PET-OMAD-S (machine-learned potential) gives tetragonal intermetallic SrTiPt2Ga [#119] a frequency of the lowest Γ-point optical mode (negative values denote imaginary frequencies) of 93.40 1/cm.
r²SCAN predicts that hexagonal Ga2O3 (gallium oxide) [#194] has a phonon cutoff frequency of 803 1/cm, a maximum ωLO(Γ) of 803 1/cm, a centroid of the phonon DOS of 379 1/cm, a Debye temperature θD from the average phonon frequency of 727 K, a maximum phonon gap width Δω_max of 45 1/cm and an E_ZPE of 70.4 meV/atom. When Ga2O3 (C2/m) is measured, the Debye temperature is 738 K.
r²SCAN predicts that orthorhombic thulium chromium sulfide Tm2CrS4 [#29] has an effective hole mass parallel to b of 1.6 mₑ, a hole eff. mass (a direction) of 3.4 mₑ and a hole mass parallel to the c-axis of 4.1 mₑ.
derived from a search for surface states (r²SCAN) gives trigonal Mg3Be8Al6Ge2N16 [#164] a fraction of the bulk semilocal band gap retained at the surface of 94 %.
r²SCAN with spin–orbit coupling gives C9H16O5S [P21] a r2SCAN band gap with spin-orbit coupling of 5.31 eV.
r²SCAN predicts that monoclinic NiGeTe [#14] has a reflectivity for light of wavelength 450 nm of 59 %, a reflectivity for light of wavelength 550 nm of 60 %, a reflectivity for light of wavelength 633 nm of 57 % and a reflectivity for light of wavelength 650 nm of 57 %.
r²SCAN gives orthorhombic La2(CN2)NCl [#65] (at 600 K) a median vg of heat-carrying phonons of 2.4 km/s.
r²SCAN gives monoclinic Sn2SiC [#8] a ρ_calc of 5.352 g cm⁻³, a ⟨dNN⟩ of 2.314 Å and a mean nearest-neighbour (NN) separation for tin of 2.276 Å.